TiPd3Si3 (space group P-62m) was studied in r2SCAN meta-GGA, where its unit cell volume (Z = 9) equals 895.2 Å³.
Within HSE06 hybrid DFT, Co2Ir4GaAl (space group P4/mmm, #123) is found to have a conventional cell volume of 106.9 Å³, a number of formula units Z of 1 and a volume per atom of 13.36 Å³.
Within r2SCAN meta-GGA, VAl (space group P4/mmm) is found to have a unit cell volume (Z = 1) of 28.38 Å³.
Within DFT (PBE), W5Au3 (space group Im-3m) is found to have a volume of the conventional unit cell (Z = 2) of 266.6 Å³.
Within r2SCAN meta-GGA, Nb3Cu (space group Cmmm, #65) is found to have a cell volume V of 131.8 Å³ and a number of atoms in the cell of 8.
Pd20AgAu3 (space group I4/mmm, #139) was studied in PET-OMat-S (machine-learned potential), where its conventional cell volume (48 atoms) equals 754.8 Å³.
Ca2Zn4AlSn3 (space group C222, #21) was studied in r2SCAN meta-GGA, where its conventional cell volume equals 440.1 Å³, its number of formula units Z equals 2 and its volume per atom equals 22.00 Å³.
CaAg2In (space group Fm-3m, #225) was studied in PET-MAD-S 1.6 (machine-learned potential), where its cell volume (Z = 4) equals 343.9 Å³.
As (space group Pm-3m) was studied in DFT (PBEsol), where its cell volume V (1 atom) equals 19.57 Å³ and its volume per atom equals 19.57 Å³.
Mo3SSe5 (space group P3m1, #156) was studied in GFN1-xTB (tight binding) (remark: doubtful: it relaxed to a cell whose proportions differ from the given one's by over 8%), where its unit cell volume (Z = 1) equals 178.7 Å³.
TaAs2 (space group I4/mmm, #139) was studied in PET-OMAD-S (machine-learned potential), where its volume of the unit cell equals 98.53 Å³ and its number of atoms in the cell equals 6.
Within r2SCAN meta-GGA, La2Pd6Zn (space group P-3m1, #164) is found to have a unit cell volume (Z = 1) of 170.2 Å³.